Calculated properties

HSE predicts that HfTi2Pt4Sb4 [I-42m] has a calculated least direct gap of 1.89 eV, a calculated band gap with spin-orbit coupling of 1.36 eV and a calculated least direct gap with spin-orbit coupling of 1.76 eV. HSE predicts that K11Cd2Sb5 [P-1] has a calculated least direct gap of 1.23 eV, a calculated band gap with spin-orbit coupling of 1.11 eV and a calculated least direct gap with spin-orbit coupling of 1.11 eV. HSE predicts that Y₂Cu₂O₅ [C2/m] has a calculated least direct gap of 3.46 eV. r²SCAN+rVV10 predicts that K₂Hf₂S₅ [C2/c] has a calculated least direct gap of 2.62 eV and a calculated band gap with spin-orbit coupling of 2.42 eV.